DFT results

- TaWSe3Te [P3m1], -1.5% biaxial strain in the (0001) plane: r²SCAN+rVV10 atomic volume 22.1 A^3/atom
- Au₃RbSe₂ [#164]: r²SCAN+SOC a-axis Seebeck coefficient αa (undoped, T = 900 K) -41 uV/K, intrinsic Seebeck coefficient along the c axis at 900 K -301 uV/K
- RbHf₂P₃O₁₂ [#167], T = 300 K: r2SCAN 100 × F_cubic/F_harmonic at classical thermal displacements 13, 100 × τ_4ph⁻¹/τ_total⁻¹ for heat-carrying modes 30, percentage contribution of tunneling to thermal conductivity 33
- α-BiB₃O₆ [#5]: BLYP (remark: it relaxed far from the starting structure) elastic stiffness c33 115 GPa, elastic stiffness c44 6.7 GPa, elastic stiffness c66 62.9 GPa
- Bi₂SnPd₆ [#107]: r2SCAN unscreened plasma energy of the conduction electrons 3.49 eV, smallest principal value of unscreened ħω_p 2.75 eV, localised surface plasmon Q factor (−ε1/ε2) for 633 nm light 0.52, total solar absorptance of an opaque surface 33 %, visible light transmission (VLT) through a 10 nm film 23 %, spectral width of the hyperbolic regime 0.00 eV
- double perovskite WCa₃O₆, vacancy on the O sublattice, atomic position 4e: 0.17, 0.18, 0.45: HSE06 (remark: further charges may be stable) zero-phonon line (ZPL) for hole capture at q = +1 3.89 eV, relaxation energy for hole capture in charge state +1 1.57 eV, average phonon energy for hole capture in charge state +1 48 meV, lower bound on the Huang–Rhys factor S for hole capture in charge state +1 32.5, crossing-point barrier for nonradiative multiphonon hole capture by the center in charge state +1 0.85 eV, luminescence peak if a centre of charge +1 captures a hole radiatively 2.31 eV
- Cu3AsSeS3 [Cm]: r2SCAN (remark: may be too low, without LO-TO splitting) max. phonon frequency 330 cm⁻¹
- BaSrZnIn [F-43m]: r2SCAN Ba-5d N(EF) per eV per Ba atom 0.74, Sr-4d N(EF) per eV per Sr atom 0.55, Zn-3d N(EF) per eV per Zn atom 0.007, In-5s N(EF) per eV per In atom 0.030, In-5p N(EF) per eV per In atom 1.79